First-principles data

At the DFT-r2SCAN level, Pb2SiS4 [P21/c] shows a frequency of the highest polar LO mode of 551 1/cm.

At the r²SCAN+U and HSE06 level, orthorhombic Mn$_3$V$_2$O$_8$ [Cmce] shows a frequency of the highest polar LO mode of 902 1/cm.

At the DFT-r2SCAN level, orthorhombic Ba$_3$CrO$_6$ [Cmc2$_1$] shows a frequency of the highest polar LO mode of 931 1/cm.

According to r²SCAN and PBEsol+U, MnIn2AlS6 [C2/c] has a frequency of the highest polar LO mode of 391 1/cm.

According to DFT-r2SCAN, orthorhombic BiTaO$_4$ [Pnc2] has a frequency of the highest polar LO mode of 759 1/cm.

At the DFT-r2SCAN level, Ca2P2Se6 [P21/c] shows a frequency of the highest polar LO mode of 475 1/cm.

At the r²SCAN+U and HSE06 level, Ca2AlCrO5 [Ima2] shows a frequency of the highest polar LO mode of 902 1/cm.

According to r²SCAN and r²SCAN+rVV10, Rb2Se2 [P-62m] has a frequency of the highest polar LO mode of 137 1/cm.

According to r²SCAN and r²SCAN+rVV10, tetragonal SnGeSe$_4$ [P$\bar{4}$2c] has a frequency of the highest polar LO mode of 311 1/cm.

According to DFT-r2SCAN, monoclinic Lu(SeO$_3$)F [P2$_1$/c] has a frequency of the highest polar LO mode of 872 1/cm.

According to DFT-r2SCAN, Sr2PtTiO6 [I4/m] (remark: has imaginary modes) has a frequency of the highest polar LO mode of 767 1/cm.

At the DFT-r2SCAN level, trigonal CaSnTeO$_6$ [P312] shows a frequency of the highest polar LO mode of 719 1/cm.

According to DFT-r2SCAN, BaGaAlO4 [C2] has a frequency of the highest polar LO mode of 893 1/cm.

According to r²SCAN+U and HSE06, rhombohedral Sr$_6$BiFe(BO$_3$)$_6$ [R$\bar{3}$] has a frequency of the highest polar LO mode of 1352 1/cm.

At the DFT-r2SCAN level, Mg2CdO3 [P-3m1] shows a frequency of the highest polar LO mode of 647 1/cm.

According to r²SCAN and HSE06, tetragonal Mn(BH$_4$)$_2$ [P$\bar{4}$n2] has a frequency of the highest polar LO mode of 2421 1/cm.